Simulation summary

Crystal	Space group	Case	Functional	Result
ordered Ba0.25Ca0.75S	P63/mmc, hexagonal	-	r2SCAN+rVV10 and r2SCAN	⟨ħω_LO⟩ 41 meV
KCr3Te3	P63/m, hexagonal	-	DFT (r2SCAN)	magnitude of CQ(Cr) 9.54 MHz; highest nuclear quadrupole resonance frequency of chromium 5.26 MHz; EFG tensor eigenvalue Vzz for Te -10.6 ×10²¹ V/m²; EFG asymmetry (Te) 0.81
CsHg2	Imma, orthorhombic	-	DFT (r2SCAN)	unscreened free-carrier plasma energy ħω_p 2.76 eV; minimum unscreened plasma energy over polarizations 2.49 eV; lowest bulk plasmon energy 6.22 eV; solar absorptivity of the opaque material 62 %; daylight transmittance of a 10 nm film 64 %; spectral extent of optical hyperbolicity 0.00 eV
Ti4CAs3(10-10) surface	P63/mmc, hexagonal	-	DFT (r2SCAN)	E_vac − EF 4.5 eV
Ac2AgIrO8	P-1	-	DFT (r2SCAN)	Ag 4d partial density of states at the Fermi level per eV per Ag atom 0.010; Ac 6d partial density of states at the Fermi level per eV per Ac atom 0.011; Ac 5f partial density of states at the Fermi level per eV per Ac atom 0.004; Ir 5d partial density of states at the Fermi level per eV per Ir atom 0.30; O 2p partial density of states at the Fermi level per eV per O atom 0.077
LaMg4Pd	Pmma, orthorhombic	-	DFT (r2SCAN)	rigidity modulus 22.7 GPa; tensile modulus 59.0 GPa; ν 0.30; theoretical density 3.99 g/cc; bulk modulus (K) 48.3 GPa; universal elastic anisotropy (AU) 1.3
Sc4Mg5Ni2	P2/m, monoclinic	-	DFT (r2SCAN)	color coordinate L* 78; CIELAB a* 1; b* value 2; CIE 1976 a,b chroma 2
ordered MgTe0.5Se0.5	I-42d, tetragonal	hole trapped by its own lattice distortion	r2SCAN+rVV10	E_trap 0.15 eV; level position above the VBM 0.70 eV; lattice distortion energy 0.55 eV